HfZr$_3$Cl$_8$ [R3m, no. 160] by optB88-vdW -> hole mass (harmonic mean over directions) 0.650 m_e, energy of mixing from ZrCl2 and HfCl2 in the R3m structure -0.252 meV/atom
Sr$_2$FeSbO$_6$ [P$\bar{1}$, no. 2] by hybrid DFT (HSE06) -> computed band gap 3.48 eV
pyrochlore Ho$_2$Ti$_2$O$_7$ by DFT (r2SCAN) -> volume 11.6 Å³/atom
palmierite-type Ba$_3$V$_2$O$_8$ by DFT (r2SCAN) -> bulk modulus 79 GPa
(023)-oriented Ga$_7$BN$_8$ surface [Cm, no. 8] by DFT (r2SCAN) -> surface energy 1.70 J/m2
SbSeI [P21/m] by r2SCAN+rVV10 -> computed band gap 1.14 eV; vs observed: SbSeI (Pnma): optical gap 1.63 eV (optical absorption)
AuSnNb$_2$S$_4$ [P$\bar{3}$m1, no. 164] by DFT (r2SCAN) -> colour CIELAB (L*) 68, colour CIELAB (a*) 6, colour CIELAB (b*) 1, colour CIELAB (C*) 6
C [Fd$\bar{3}$m, no. 227], nearest-neighbor $\mathrm{N_{C}}$–$\mathrm{S_{C}}$ pair by hybrid DFT (HSE06) (remark: N_C–S_C(-1) has rearranged away from the named sites) -> binding energy (positive if they attract) (N_C(-1) + S_C(0) → N_C–S_C(-1)) 3.15 eV